DFT results

Compound  Symmetry  Case  Method  Remark  Result
orthorhombic perovskite terbium orthoferrite  -  at a temperature of 600 K  r2SCAN+U  -  lattice thermal conductivity along the a axis within a single 100 nm grain 2.4 W/mK; b-axis κph within one 100 nm crystallite 2.5 W/mK; grain-interior phonon thermal conductivity parallel to c at 100 nm grain size 2.4 W/mK
Na₃OsH₇  No. 136  -  r²SCAN  -  static dielectric constant κ 9
ZrSn₄S₄Se₆  No. 156  neutral Se vacancy (VSe) (site 5 of 6), 45-atom supercell  rVV10  doubtful: the moment doesn't fit the electron count, so bands are partly filled on this k-mesh  net magnetic moment of the simulation cell (spin only) 1.624 μ_B; maximum spin magnetic moment on a single atom 0.277 μ_B
CaY₃Co  No. 221  -  r²SCAN  -  volume dependence of the magnetic moment, ∂ln m/∂ln V 6.81; bulk modulus B 40.9 GPa
Co2Ni2PdPt5Cu6  P1  -  r²SCAN  -  N(E) within ~0.4 eV of EF 0.755 states/eV per atom; spin polarization near the Fermi level -38.61 %; maximum spin magnetic moment on a single atom 2.114 μ_B; enthalpy of mixing ΔH_mix from the P1 end members Co₂Ni₃Pt₅Cu₆ and Co₂Pd₃Pt₅Cu₆ 14.75 meV atom⁻¹
Ca₂NiGe  No. 160  -  r2SCAN+rVV10  -  imaginary part of the dielectric constant due to interband transitions at 0.5 eV 85; imaginary part of the dielectric constant due to interband transitions at 0.75 eV 28; imaginary part of the dielectric constant due to interband transitions at 1 eV 23; imaginary part of the dielectric constant due to interband transitions at 1.25 eV 7.4; imaginary part of the dielectric constant due to interband transitions at 1.5 eV 6.4; imaginary part of the dielectric constant due to interband transitions at 2 eV 7.2
K₄OF₂  No. 55  -  r²SCAN  -  electron DOS effective mass 0.52 m_0; effective density of states in the conduction band at 300 K 9.4e+18 cm^-3; energy distance from the lowest conduction band to the next 0.88 eV; effective mass (holes) 9.6 m_0; valence-band density-of-states effective mass 19 m_0; Nv at 300 K 2.1e+21 cm^-3
MgNb4O10  P1  holes  r2SCAN + spin-orbit coupling  The undoped crystal's own electrons and holes change the coefficient by 10 μV/K or more up to 10¹⁹ per cm³ at 600 K and up to 10²⁰ at 900 K, and the second set's often at heavier doping and lower temperature too. Those values, of which some even have their sign reversed, hang on the gap, and on giving electrons and holes the same relaxation time. r2SCAN usually makes a gap too narrow. HSE06 gives these bands a gap of 1.26 eV  thermopower at 900 K for a doping level of 1e+18 cm⁻³ -179 μV/K; thermopower at 900 K for a doping level of 1e+19 cm⁻³ -125 μV/K; thermopower at 900 K for a doping level of 1e+20 cm⁻³ 246 μV/K; thermopower at 900 K for a doping level of 1e+21 cm⁻³ 183 μV/K